{"compound": "Ba2(Se2O5)(SeO3)", "space_group": "P-1", "method": "r2SCAN+SOC", "spin-splitting energy ΔE (VB) [meV]": 0.00, "spin-splitting coefficient αVB [eV Å]": 0.00, "CB spin splitting [meV]": 0.00, "CB spin-splitting coefficient α [eV Å]": 0.00}
{"compound": "C₇H₆BNO₂", "space_group": "P2₁/c", "method": "r2SCAN+SOC", "spin-splitting energy ΔE (VB) [meV]": 0.00, "spin-splitting coefficient αVB [eV Å]": 0.00, "CB spin splitting [meV]": 0.00, "CB spin-splitting coefficient α [eV Å]": 0.00}
{"compound": "C₂₈H₁₈N₄O₄S₄", "space_group": "P1̄", "method": "r2SCAN+SOC", "spin-splitting energy ΔE (VB) [meV]": 0.00, "spin-splitting coefficient αVB [eV Å]": 0.00, "CB spin splitting [meV]": 0.00, "CB spin-splitting coefficient α [eV Å]": 0.00}
{"compound": "RbY(SeO₄)₂", "space_group": "P3̄m1", "method": "r2SCAN+SOC", "spin-splitting energy ΔE (VB) [meV]": 0.00, "spin-splitting coefficient αVB [eV Å]": 0.00, "CB spin splitting [meV]": 0.00, "CB spin-splitting coefficient α [eV Å]": 0.00}
{"compound": "Tutton salt Tl₂Mg(SO₄)₂·6H₂O", "method": "r2SCAN+SOC", "spin-splitting energy ΔE (VB) [meV]": 0.00, "spin-splitting coefficient αVB [eV Å]": 0.00, "CB spin splitting [meV]": 0.00, "CB spin-splitting coefficient α [eV Å]": 0.00}
{"compound": "Bi₃Al₅S₁₂", "space_group": "Ia3̄d", "method": "r2SCAN+SOC", "spin-splitting energy ΔE (VB) [meV]": 0.00, "spin-splitting coefficient αVB [eV Å]": 0.00, "CB spin splitting [meV]": 0.00, "CB spin-splitting coefficient α [eV Å]": 0.00}
{"compound": "Cs₃Ca₂Br₇", "space_group": "I4/mmm", "method": "r2SCAN+SOC", "spin-splitting energy ΔE (VB) [meV]": 0.00, "spin-splitting coefficient αVB [eV Å]": 0.00, "CB spin splitting [meV]": 0.00, "CB spin-splitting coefficient α [eV Å]": 0.00}
{"compound": "Th₂NpN₅", "space_group": "C2/c", "method": "r2SCAN+SOC", "spin-splitting energy ΔE (VB) [meV]": 0.00, "spin-splitting coefficient αVB [eV Å]": 0.00, "CB spin splitting [meV]": 0.00, "CB spin-splitting coefficient α [eV Å]": 0.00}
{"compound": "Sr17Ta10S42", "space_group": "P1", "method": "r2SCAN+SOC", "spin-splitting energy ΔE (VB) [meV]": 0.00, "CB spin splitting [meV]": 5, "CB spin-splitting coefficient α [eV Å]": 0.06}
{"compound": "Ce(AsO₄)Br", "space_group": "C2/m", "method": "r2SCAN+SOC", "spin-splitting energy ΔE (VB) [meV]": 0.00, "spin-splitting coefficient αVB [eV Å]": 0.00, "CB spin splitting [meV]": 0.00, "CB spin-splitting coefficient α [eV Å]": 0.00}
{"compound": "Li₂CdZrSe₄", "space_group": "P2/m", "method": "r2SCAN+SOC", "spin-splitting energy ΔE (VB) [meV]": 0.00, "spin-splitting coefficient αVB [eV Å]": 0.00, "CB spin splitting [meV]": 0.00, "CB spin-splitting coefficient α [eV Å]": 0.00}
{"compound": "C₁₃H₁₀BrN₅O₈", "space_group": "P1", "method": "r2SCAN+SOC", "spin-splitting energy ΔE (VB) [meV]": 0.00, "CB spin splitting [meV]": 0.00}
{"compound": "Cd₂SiS₄", "space_group": "I4̄2m", "method": "r2SCAN+SOC", "spin-splitting energy ΔE (VB) [meV]": 0.00, "spin-splitting coefficient αVB [eV Å]": 0.08, "CB spin splitting [meV]": 0.00}
{"compound": "K₂MgS₂", "space_group": "Ibam", "method": "r2SCAN+SOC", "spin-splitting energy ΔE (VB) [meV]": 0.00, "spin-splitting coefficient αVB [eV Å]": 0.00, "CB spin splitting [meV]": 0.00, "CB spin-splitting coefficient α [eV Å]": 0.00}
{"compound": "Ba2GaAsTe5", "space_group": "Cmc21", "method": "r2SCAN+SOC", "spin-splitting energy ΔE (VB) [meV]": 93, "CB spin splitting [meV]": 27, "CB spin-splitting coefficient α [eV Å]": 0.74}
{"compound": "K₂TlI₃", "space_group": "Immm", "method": "r2SCAN+SOC", "spin-splitting energy ΔE (VB) [meV]": 0.00, "spin-splitting coefficient αVB [eV Å]": 0.00, "CB spin splitting [meV]": 0.00, "CB spin-splitting coefficient α [eV Å]": 0.00}
{"compound": "Pb9TiO11", "space_group": "P4", "method": "r2SCAN+SOC", "spin-splitting energy ΔE (VB) [meV]": 0.00, "spin-splitting coefficient αVB [eV Å]": 0.06, "CB spin splitting [meV]": 13, "CB spin-splitting coefficient α [eV Å]": 0.31}
{"compound": "C15H18O2S", "space_group": "P21", "method": "r2SCAN+SOC", "spin-splitting energy ΔE (VB) [meV]": 0.00, "CB spin splitting [meV]": 0.00}
{"compound": "Ga₄CO₄", "space_group": "Cmc2₁", "method": "r2SCAN+SOC", "spin-splitting energy ΔE (VB) [meV]": 0.00, "CB spin splitting [meV]": 0.00}
{"compound": "LiLu(CO₃)₂", "space_group": "R3̄", "method": "r2SCAN+SOC", "spin-splitting energy ΔE (VB) [meV]": 0.00, "spin-splitting coefficient αVB [eV Å]": 0.00, "CB spin splitting [meV]": 0.00, "CB spin-splitting coefficient α [eV Å]": 0.00}
{"compound": "barium phosphate (Ba₃(PO₄)₂)", "space_group": "R3̄m", "method": "r2SCAN+SOC", "spin-splitting energy ΔE (VB) [meV]": 0.00, "spin-splitting coefficient αVB [eV Å]": 0.00, "CB spin splitting [meV]": 0.00, "CB spin-splitting coefficient α [eV Å]": 0.00}
{"compound": "Rb₄AgBr₃", "space_group": "Cmmm", "method": "r2SCAN+SOC", "spin-splitting energy ΔE (VB) [meV]": 0.00, "spin-splitting coefficient αVB [eV Å]": 0.00, "CB spin splitting [meV]": 0.00, "CB spin-splitting coefficient α [eV Å]": 0.00}
{"compound": "C15H14Br2O4", "space_group": "P-1", "method": "r2SCAN+SOC", "spin-splitting energy ΔE (VB) [meV]": 0.00, "spin-splitting coefficient αVB [eV Å]": 0.00, "CB spin splitting [meV]": 0.00, "CB spin-splitting coefficient α [eV Å]": 0.00}
{"compound": "SiO2", "space_group": "Pna21", "method": "r2SCAN+SOC", "spin-splitting energy ΔE (VB) [meV]": 8, "spin-splitting coefficient αVB [eV Å]": 0.05, "CB spin splitting [meV]": 0.00}